r2SCAN run on NiAu2Sn4 (R-3m) finished: Sn 5p PDOS per atom integrated over occupied states = 2.6, occupied Sn 5p band center relative to the Fermi level = -3.68 eV
HSE06 run on Ge(SO4)2 (R3) finished: high-frequency dielectric constant ε∞ = 2.66, optical index n = 1.63, birefringence δ = 0.015, below-bandgap Fresnel reflectance = 0.057, electronic dipole polarizability = 11.3 Å³ per formula unit